DFT results

compound  space group  functional  result
TmRh2Ge2  I4/mmm  r2SCAN  single-crystal elastic constant C11 224 GPa; single-crystal elastic constant C12 120 GPa; single-crystal elastic constant C13 107 GPa; single-crystal elastic constant C33 244 GPa; single-crystal elastic constant C44 65.1 GPa; single-crystal elastic constant C66 99.5 GPa
cubic ScAg₂In  Fm3̄m, no. 225  r2SCAN  single-crystal elastic constant C11 105 GPa; single-crystal elastic constant C12 91.1 GPa; single-crystal elastic constant C44 64.8 GPa